Q: What does r²SCAN0 give for L12 AlNi₃?
A: The volume of the unit cell is 43.68 Å³ and the number of atoms in the cell is 4.

Task: estimate the vdW-DF3-opt2 result for monazite NdO₄P.
Answer: volume of the unit cell (24 atoms) 293.5 Å³